First-principles data

Q: What does r²SCAN+rVV10 give for CdSi7P2 in I-4m2 (temperature: 300)?
A: The r2SCAN BTE lattice thermal conductivity along c at 300 K is 9.56 W/m-K.

Q: What does r²SCAN give for As6BaO24Zr4 in R-3, no. 148 (temperature: 300)?
A: The r2SCAN BTE lattice thermal conductivity along c at 300 K is 0.99 W/m-K.

Task: estimate the r²SCAN result for BeP2Sn in P-4m2, no. 115 (temperature: 300).
Answer: r2SCAN BTE lattice thermal conductivity along c at 300 K 29.75 W/m-K and r2SCAN isotope effect P = (κ_pure − κ_nat)/κ_nat on the lattice thermal conductivity at 300 K 19.0 %

Q: What does r²SCAN+rVV10 give for Al2Mg2S5 in P-3m1, no. 164 (temperature: 300)?
A: The r2SCAN BTE lattice thermal conductivity along c at 300 K is 1.46 W/m-K.